Computed values

hexagonal vanadium diboride
functional: rev-vdW-DF2
unit-cell edge length a: 2.989 Å
c lattice constant: 3.019 Å
experimental value: a = 2.998, c = 3.055 Å (C32 (AlB2 type))

C3H5AuFN [#11]
functional: r²SCAN+D3(BJ)
unit-cell edge length a: 4.216 Å
b: 5.854 Å
c lattice constant: 9.222 Å
ρ: 3.964 g cm⁻³
mean nearest-neighbour distance: 1.254 Å
cell angle beta (conventional cell): 93.78 °